Crystal & Space group & Functional & Result \\
\hline
Nb3Mo2 & #139 & HSE06 & volume of the conventional unit cell 166.8 Å³; number of formula units Z 2; volume per atom 16.68 Å³ \\
L12 ZrPt3 & Pm-3m & EAM (force field) & volume of the conventional unit cell 69.81 Å³; number of formula units Z 1 \\
SrCaSe4 & #125 & r2SCAN & volume of the conventional unit cell 314.7 Å³; number of formula units Z 2; volume per atom 26.22 Å³ \\
ordered TiMo0.5W0.5STe3 & #8 & rVV10 & volume of the conventional unit cell 608.7 Å³; number of atoms in the cell 24; volume per atom 25.36 Å³ \\